| Crystal | Space group | Functional | Remark | Result |
|---|---|---|---|---|
| FrScTe2 | P63/mmc | r2SCAN meta-GGA | - | unit-cell volume (Z = 2) 296.4 Å³ |
| trigonal Sc₃GaN₃As | #156 | SCAN+rVV10 | - | unit cell volume 128.7 Å³; number of atoms in the cell 8 |
| Ta2V3Si | P63/mmc | r2SCAN meta-GGA | - | unit-cell volume (12 atoms) 174.7 Å³ |
| rhombohedral GdB₂C | #166 | r2SCAN meta-GGA | - | unit cell volume (hexagonal axes, 36 atoms) 416.5 Å³ |
| orthorhombic Pt₃Ta | #59 | OFR2 | - | conventional cell volume 123.5 Å³; number of atoms in the cell 8 |
| monoclinic C₁₈H₁₁F | #4 | r2SCAN+rVV10 | - | cell volume V 607.8 Å³; number of formula units Z 2 |
| β-SrCN₂ | - | DFT (PBEsol) | - | conventional cell volume (hexagonal axes, 12 atoms) 202.6 Å³ |
| MnZnGe | Amm2 | r2SCAN meta-GGA | - | cell volume (Z = 6) 289.8 Å³ |
| monoclinic C₁₆H₁₂O₂ | #4 | r2SCAN+rVV10 | - | unit cell volume (60 atoms) 562.8 Å³; volume per atom 9.380 Å³ |
| monoclinic Au₅Ni | #12 | r2SCAN meta-GGA | - | volume of the conventional unit cell 196.8 Å³; number of atoms in the cell 12; volume per atom 16.40 Å³ |
| trigonal Ni₅Al₄Ru | #156 | r2SCAN meta-GGA | doubtful | unit-cell volume (10 atoms) 126.4 Å³; volume per atom 12.64 Å³ |
| tetragonal Sn₃UPm | #115 | r2SCAN meta-GGA | - | unit-cell volume (10 atoms) 277.0 Å³ |